compound  symmetry  system  method  remark  result
BaSb2  P21/m  -  r2SCAN with spin–orbit coupling  The undoped crystal's own electrons and holes change the coefficient by 10 μV/K or more up to 10²⁰ per cm³ at 300 K, up to 10²⁰ at 600 K and up to 10²⁰ at 900 K, and the second set's often at heavier doping and lower temperature too. Those values, of which some even have their sign reversed, hang on the overlap, and on giving electrons and holes the same relaxation time. r2SCAN can close a real gap  Seebeck coefficient S (undoped, DOS scattering, 600 K) 21 uV/K; Seebeck coefficient S (undoped, DOS scattering, 900 K) 22 uV/K
Ag2GaAlO4  P-3m1  (11-20) surface, ending in Ag2GaAlO4 over Ag2GaAlO4  DFT (r2SCAN)  -  directionally averaged tensile surface stress 1.1 N/m
InPdLi2  F-43m  -  DFT-LDA  -  average volume per atom 15.1 Å^3/atom
RhRuHf2  P4/mmm  (1+1) SL  DFT (PBEsol)  -  density of states N(E) averaged over approximately EF ± 0.4 eV 0.699 states/eV per atom; Hill shear modulus 66.56 GPa; Young's modulus (Voigt–Reuss–Hill average) 180.2 GPa; ν_VRH 0.354; polycrystalline longitudinal sound velocity 4.577 km/s; transverse wave speed cT in a polycrystalline solid 2.178 km/s
Nb2CP  P63/mmc  -  DFT (r2SCAN)  -  average partial charge on niobium by Bader partitioning 1.56 e; average partial charge on carbon by Bader partitioning -1.85 e; average partial charge on phosphorus by Bader partitioning -1.26 e
Y2OS2  P21/c  -  DFT (r2SCAN)  -  square root of the per-axis mean-square displacement (MSD) of Y at 298 K 0.076 Å; square root of the per-axis mean-square displacement (MSD) of O at 298 K 0.078 Å; square root of the per-axis mean-square displacement (MSD) of S at 298 K 0.085 Å
InTiPd2  P4/mmm  -  DFT (r2SCAN)  -  real part of the dielectric function at 633 nm 0.52; imaginary dielectric function ε2(633 nm) 20
Pt6La2As  C2/m  -  DFT (r2SCAN)  -  density of states at the Fermi level 0.37 per eV per atom
K5Pu3O12  P-62m  -  r2SCAN+U  -  magnetisation μ0M 0.17 T; spin polarization P at the Fermi energy 100 %
Pt3TlAs  P4/nmm  -  r2SCAN+rVV10  -  magnetic moment per atom 0.00 Bohr magnetons per atom
TiLi3NaSe4  P-43m  -  hybrid DFT (HSE06)  -  computed band gap 3.15 eV
Al4PdCa  Cmcm  -  DFT (r2SCAN)  -  unscreened plasma frequency 5.36 eV; root mean square (RMS) electron velocity on the Fermi surface 8.40 ×10⁵ m/s; ρλ 15.0 ×10⁻¹⁶ Ω m²; ħω_p,min 3.91 eV; plasma frequency along the direction where it is highest 6.33 eV; ρλ along the most favorable axis 10.9 ×10⁻¹⁶ Ω m²
Ag5Sc  F-43m  -  DFT (PBEsol)  -  lowest zone-center optical phonon frequency (negative if imaginary) -26.01 cm⁻¹
GaP(110) on a rhombohedral BaTiO3(11-20) substrate  -  -  r2SCAN+rVV10 with HSE06 band edges  -  valence band offset ΔEv (positive if lower in the substrate) 3.34 eV; conduction band offset ΔEc (positive if lower in the substrate) 1.88 eV
ReBaF6  R-3  -  DD-RSH-CAM  -  highest spin magnetic moment among all atomic sites 2.961 Bohr magnetons
HgMg2S3  Fdd2  magnesium-site vacancy, 8a site at (0, 0, 0)  hybrid DFT (HSE06)  -  (2+/4+) defect level above the top of the valence band 0.56 eV; (2+/4+) defect level below the bottom of the conduction band 2.19 eV; (0/2+) defect level above the top of the valence band 1.09 eV; (0/2+) defect level below the bottom of the conduction band 1.66 eV; (2−/0) defect level above the top of the valence band 1.55 eV; (2−/0) defect level below the bottom of the conduction band 1.19 eV
C16H14CoN8  P21/c  -  r2SCAN+rVV10  -  effective mass of electrons 4.80 m_0
Gd2BaO4  Fd-3m  -  DFT (r2SCAN)  -  lattice vibrational free energy at 50 K 47 meV atom⁻¹; lattice vibrational free energy at 100 K 44 meV atom⁻¹; lattice vibrational free energy at 200 K 30 meV atom⁻¹; lattice vibrational free energy at 298 K 7 meV atom⁻¹; lattice vibrational free energy at 600 K -103 meV atom⁻¹; lattice vibrational free energy at 1000 K -307 meV atom⁻¹
HfCa2S4  Cmmm  -  DFT (r2SCAN)  -  formation energy per atom -2.18 eV per atom
Ir2MgSi2  I4/mmm  -  DFT (r2SCAN)  -  modulus of rigidity 64 GPa; Young's modulus 171 GPa
Mo3Ta4Nb2  P-3m1  -  DFT (PBEsol)  without LO-TO splitting  highest phonon wavenumber at q = 0 (without LO–TO splitting) 227 cm⁻¹
Al2Ca3Ge2  C2/m  -  DFT (r2SCAN)  -  average partial charge on calcium by Bader partitioning 1.36 e; average partial charge on aluminum by Bader partitioning -0.25 e; average partial charge on germanium by Bader partitioning -1.80 e
Zn2Cu9Ba3  Immm  -  DFT (r2SCAN)  -  interband contribution to ε2 at 3 eV 7.9; interband contribution to ε2 at 5 eV 4.0
TiTeSe  P3m1  -  r2SCAN+rVV10  -  volume-normalized absorption cross section of a small nanosphere in water (400–700 nm) 16 μm²/μm³; volume-normalized absorption cross section of a small nanosphere in water (700–1350 nm) 5.7 μm²/μm³
amorphous Nb0.7Al0.3O2.2 on monolayer WSe2  -  -  r2SCAN with hybrid band edges  a learned potential made the glass; this method failed its lab check  hole injection barrier 4.133 eV
Sn2Ga4Sr  C2/c  -  DFT (r2SCAN)  -  principal EFG component Vzz at the Sr site -2.90 ×10²¹ V/m²; Sr quadrupolar asymmetry parameter ηQ 0.36; unsigned quadrupole coupling constant (QCC) of Sr 21.4 MHz; position of the highest-frequency peak in the strontium NQR spectrum 3.52 MHz; principal EFG component Vzz at the Sn site -17.3 ×10²¹ V/m²; Sn quadrupolar asymmetry parameter ηQ 0.19
Pt(111) deposited on Ag(111), coincidence cell 2  -  -  r2SCAN+rVV10  -  ideal work of separation (W_sep) 3.51 J m-2; smallest cross-interface atomic separation 2.82 Å; contact potential difference Φ(film) − Φ(substrate) 1.25 eV
Al2Ga6As3Sb5  Pm  neutral arsenic-site vacancy (site 3 of 3), 32 atoms/cell  hybrid DFT (HSE06)  -  computed energy of the lowest unoccupied state relative to the highest occupied state 0.000 eV
FeSrTeO6  C2  evaluated at temperature T = 300 K  r2SCAN+U  -  frequency at which the normalised accumulated lattice thermal conductivity for 100 nm crystallites reaches 50% 78 cm⁻¹; frequency at which the normalised accumulated lattice thermal conductivity for 100 nm crystallites reaches 90% 293 cm⁻¹
Tl2Cs3Br9  P-3m1  -  r2SCAN+rVV10  -  band center ε_4p − E_VBM of occupied Br states -1.07 eV
Be2TeSe  I-42d  holes  HSE06 with spin–orbit coupling  -  peak τ-scaled power factor σS²/τ at room temperature 6.4 ×10¹⁰ W/(m K² s); peak τ-scaled power factor σS²/τ at 600 K 20 ×10¹⁰ W/(m K² s); peak τ-scaled power factor σS²/τ at 900 K 40 ×10¹⁰ W/(m K² s)
RuIr3O8  Immm  dilute Si solute  DFT (r2SCAN)  it replaces Ru  dissolution enthalpy under solute-saturated conditions 1.46 eV; misfit volume ΔV -8.0 Å³ per solute atom